r²SCAN run on FeTa2O6 (P42/mnm) finished: E_f = -2.74 eV atom⁻¹
PBEsol run on tetragonal LiAlS2 (lithium aluminum disulfide) (P-4m2, no. 115) finished: E_f = -1.27 eV atom⁻¹
r²SCAN+rVV10 run on C5H4 (P1) finished: E_f = -0.09 eV atom⁻¹
r²SCAN run on orthorhombic NbO5Ta (Pnma, no. 62) finished: E_f = -2.90 eV atom⁻¹
MACE-MPA-0 (machine-learned potential) run on TaNiGe (P4/nmm) finished: E_f = -0.37 eV atom⁻¹
r²SCAN run on zinc-blende yttrium(III) nitride finished: E_f = -1.67 eV atom⁻¹ [expt.: YN (fcc, Fm-3m): formation enthalpy = -71.5 kcal/mol (298 K)]
PBEsol run on tetragonal GaLa3O (P4/mmm, no. 123) finished: E_f = -1.36 eV atom⁻¹
r²SCAN+rVV10 run on orthorhombic C4H6N2O3 (P212121, no. 19) finished: E_f = -0.29 eV atom⁻¹
r²SCAN+rVV10 run on triclinic C2H18CdN2O12S2 (P-1, no. 2) finished: E_f = -0.97 eV atom⁻¹
r²SCAN run on tetragonal Au2HgMg3 (P4/mmm, no. 123) finished: E_f = -0.50 eV atom⁻¹
PBEsol run on rhombohedral Hg2MgTe5Zn2 (R3m, no. 160), ordered, space group R3m, 36% unlike pairs finished: E_f = -0.35 eV atom⁻¹
r²SCAN run on orthorhombic GaLi3O4Rb2 (Ibam, no. 72) finished: E_f = -1.93 eV atom⁻¹
rMS-RPBEl run on tetragonal Ge2MoSi4W2 (I4mm, no. 107) (remark: doubtful: it includes the strain energy of another functional's geometry) finished: E_f = -0.26 eV atom⁻¹
PET-MAD-S 1.6+D3(BJ) (machine-learned potential) run on tetragonal Li2LuS4Y (I-4m2, no. 119) finished: E_f = -2.20 eV atom⁻¹
PBEsol run on trigonal BiNi3Pd6Sn2 (P3m1, no. 156) finished: E_f = -0.25 eV atom⁻¹
r²SCAN run on rhombohedral O4Pa2Se (R-3m, no. 166) finished: E_f = -3.41 eV atom⁻¹
PBEsol run on trigonal C4ClSTa5 (P3m1, no. 156) finished: E_f = -0.83 eV atom⁻¹
r²SCAN run on UNiGe (Pnma) finished: E_f = -0.52 eV atom⁻¹
r²SCAN+D3(BJ)-ATM run on rhombohedral CsNbO3 (cesium metaniobate) (R3m, no. 160) finished: E_f = -2.59 eV atom⁻¹
r²SCAN+rVV10 run on monoclinic CH4N6 (P21/c, no. 14) finished: E_f = 0.07 eV atom⁻¹
r²SCAN+D3(BJ) run on monoclinic AlBIr4Tl4 (C2/m, no. 12) finished: E_f = 0.01 eV atom⁻¹
r²SCAN run on hexagonal AsGe2Pd6 (P-62m, no. 189) finished: E_f = -0.47 eV atom⁻¹
r²SCAN+rVV10 run on triclinic C13H12CuN2O8 (P-1, no. 2) finished: E_f = -0.50 eV atom⁻¹
optB86b-vdW run on K2NiF4-type Ba2S4Zr finished: E_f = -2.06 eV atom⁻¹
rev-vdW-DF2 run on argyrodite-type Ag8S6Si (Pna21, no. 33) (remark: it relaxed far from the starting structure) finished: E_f = -0.22 eV atom⁻¹
r²SCAN run on LaNi2Ga2 (P4/nmm) finished: E_f = -0.57 eV atom⁻¹
r²SCAN+rVV10 run on tetragonal Ba8H2OSb4 (I4/mmm, no. 139) finished: E_f = -1.44 eV atom⁻¹
r²SCAN run on cubic AlNiPd2 (Fm-3m, no. 225) finished: E_f = -0.53 eV atom⁻¹
r²SCAN+rVV10 run on Cd2Hg2SeS2Te (Pm) (remark: doubtful: it includes the strain energy of another functional's geometry) finished: E_f = -0.44 eV atom⁻¹
r²SCAN run on Hf6AlN (R-3) finished: E_f = -0.56 eV atom⁻¹
r²SCAN run on Cu2TiAl (Fm-3m) finished: E_f = -0.34 eV atom⁻¹
PET-OMat-S (machine-learned potential) run on orthorhombic CdSeTe3Zn3 (Pmm2, no. 25) finished: E_f = -0.51 eV atom⁻¹